First-principles data

Compound, Space group, Theory, Result
orthorhombic CuGeAsTe, No. 31, r²SCAN+rVV10, elastic shear modulus 30 GPa; Young modulus 79 GPa
tetragonal Cs₃OsO₄, No. 139, r²SCAN, elastic shear modulus 16 GPa; Young modulus 41 GPa
tetragonal HfV₂H₄, No. 88, r²SCAN, elastic shear modulus 75.0 GPa; Young modulus 198 GPa; Poisson's ratio 0.32; crystal density 8.33 g/cm^3; bulk modulus (K) 181 GPa; elastic anisotropy index Aᵁ 0.13
tetragonal TaNiRhCu, No. 119, r²SCAN, elastic shear modulus 86.6 GPa; Young modulus 232 GPa; Poisson's ratio 0.34; crystal density 12.7 g/cm^3; bulk modulus (K) 237 GPa; elastic anisotropy index Aᵁ 1.3